| Compound | Symmetry | Functional | Result |
|---|---|---|---|
| Ca2KTe4Y | Cmmm, #65 | r²SCAN+rVV10 | unit cell volume (Z = 2) 535.5 Å³ |
| ordered In0.5Al0.5P | P3m1, #156 | GGA-PBE | unit cell volume 282.4 Å³; number of atoms in the cell 12 |